Ag(111) deposited on Ca₃VN₃(001), lattice match 2 by r²SCAN+rVV10 → shortest film–substrate distance 2.79 Å, interface dipole barrier 1.68 eV
Nb₅Si₃(110) deposited on Ca₂Al₂O₅(010) by r²SCAN+rVV10 → shortest film–substrate distance 1.99 Å, interface dipole barrier 0.77 eV
CuMnAs(001) deposited on NiO(100) by r²SCAN+rVV10 → shortest film–substrate distance 2.02 Å, interface dipole barrier 0.818 eV
P3221 SiO2(10-10) on P2/c InTaO4(010) by r²SCAN+rVV10 → shortest film–substrate distance 1.68 Å
BaAu₂P₄(001) deposited on InSb(110) by r²SCAN+rVV10 → shortest film–substrate distance 2.54 Å
cubic NbN(100) deposited on CuAlTe₂(001) by r²SCAN+rVV10 → shortest film–substrate distance 3.00 Å, interface dipole barrier -1.65 eV
P42/n Hf3Ge(100) on I41/a CaWO4(001) by r²SCAN+rVV10 → shortest film–substrate distance 2.05 Å, interface dipole barrier 0.17 eV
Fd-3m LaPt2(111) on Fm-3m HfO2(111) by r²SCAN+rVV10 → shortest film–substrate distance 2.30 Å, interface dipole barrier 0.35 eV
cubic TaN(100) deposited on Zn₂V₂O₇(021) by r²SCAN+rVV10 → shortest film–substrate distance 1.92 Å, interface dipole barrier -2.50 eV